First-principles data

| Formula | Space group | Theory | Remark | Result |
|---|---|---|---|---|
| TbCo5P3 | Pnma | r²SCAN | - | E_above_hull 0.0 meV/atom; N(E$_{F}$) 0.38 per eV per atom; Sommerfeld parameter γ from the bare DOS at E$_{F}$ 8.01 mJ/(mol K²); crystal density 8.35 g/cm^3; net magnetic moment excluding 4f moments 0.00 μB per formula unit |
| PbPd$_{2}$Pr$_{2}$ | P4/mbm, No. 127 | r²SCAN | 4f levels left out | E_above_hull 0.0 meV/atom; N(E$_{F}$) 0.56 per eV per atom; Sommerfeld parameter γ from the bare DOS at E$_{F}$ 6.60 mJ/(mol K²); crystal density 9.45 g/cm^3; formation enthalpy with spin-orbit coupling -0.846 eV/atom |